First-principles data

When Rb2NaVBr6 (Fm-3m) is calculated with r²SCAN+U+rVV10 shifted to the HSE06 gap, the direct absorption coefficient at 589 nm is 0.00 per μm and the ideal solar cell efficiency for a 0.5 μm thick absorber with direct absorption only is 8.2 %.
We ran r²SCAN+rVV10 shifted to the HSE06 gap on KSrHgSb (F-43m) and found that its direct absorption coefficient at 589 nm is 69 per μm and its ideal solar cell efficiency for a 0.5 μm thick absorber with direct absorption only is 30.9 %.
We ran r²SCAN shifted to the HSE06 gap on Ir3Si7 (Im-3m) and found that its direct absorption coefficient at 589 nm is 17 per μm and its ideal solar cell efficiency for a 0.5 μm thick absorber with direct absorption only is 21.9 %.
When LiYNiGe (F-43m) is calculated with r²SCAN shifted to the HSE06 gap, the direct absorption coefficient at 589 nm is 60 per μm and the ideal solar cell efficiency for a 0.5 μm thick absorber with direct absorption only is 17.4 %.
When cubic Ca3N2 is calculated with r²SCAN shifted to the HSE06 gap, the direct absorption coefficient at 589 nm is 0.00 per μm and the ideal solar cell efficiency for a 0.5 μm thick absorber with direct absorption only is 7.8 %.
When TiFeCoAl (F-43m) is calculated with r²SCAN shifted to the HSE06 gap, the direct absorption coefficient at 589 nm is 42 per μm and the ideal solar cell efficiency for a 0.5 μm thick absorber with direct absorption only is 32.8 %.
When Cu6MoO8 (Pm-3) is calculated with r²SCAN+U shifted to the HSE06 gap, the direct absorption coefficient at 589 nm is 0.00 per μm and the ideal solar cell efficiency for a 0.5 μm thick absorber with direct absorption only is 6.8 %.
We ran r²SCAN shifted to the HSE06 gap on NbMnFeSi (F-43m) and found that its direct absorption coefficient at 589 nm is 8.6 per μm and its ideal solar cell efficiency for a 0.5 μm thick absorber with direct absorption only is 13.4 %.
We ran r²SCAN shifted to the HSE06 gap on Gd3Cu3Sb4 (I-43d) and found that its direct absorption coefficient at 589 nm is 57 per μm and its ideal solar cell efficiency for a 0.5 μm thick absorber with direct absorption only is 10.5 %.
We ran r²SCAN+rVV10 shifted to the HSE06 gap on CuSc5Te8 (F-43m) and found that its direct absorption coefficient at 589 nm is 2.4 per μm and its ideal solar cell efficiency for a 0.5 μm thick absorber with direct absorption only is 20.6 %.